Crystal, Space group, Functional, Remark, Result
cubic perovskite SnCsI3, -, WC, -, unit cell volume 234.7 Å³; number of formula units Z 1
NiLa, Cmcm, RPBE, -, volume of the unit cell (8 atoms) 191.6 Å³
AlHf3, Pm-3n, DFT-LDA, -, cell volume 155.1 Å³; number of atoms in the cell 8; volume per atom 19.38 Å³
PTaO4, Cmmm, DFT (PBEsol), doubtful: it relaxed to a cell whose proportions differ from the given one's by over 8%, volume of the conventional unit cell (12 atoms) 114.8 Å³
SnPd3O8, P2_1/c, r2SCAN meta-GGA, -, volume of the unit cell (24 atoms) 260.9 Å³
La4H8Br3Cl, Pm, HSE06+D3, -, cell volume V (16 atoms) 294.9 Å³; volume per atom 18.43 Å³
Mg2K2AsSb, P4mm, DFT (PBEsol), -, cell volume V 171.6 Å³; number of atoms in the cell 6; volume per atom 28.59 Å³
UCs2Br6, Fm-3m, MACE-MPA-0 (machine-learned potential), -, unit cell volume 1517 Å³; number of atoms in the cell 36
Cr2TaO6, P42/mnm, r2SCAN meta-GGA, -, cell volume V 185.9 Å³; number of formula units Z 2
Cs2SnCl4Br2, I4/mmm, MS-PBEl, -, cell volume V 695.6 Å³; number of formula units Z 2
GaAlNi6Si4, P6/mmm, r2SCAN+rVV10, -, cell volume V (12 atoms) 153.5 Å³
GaZnZr2, P4/mmm, r2SCAN meta-GGA, -, conventional cell volume 73.82 Å³; number of formula units Z 1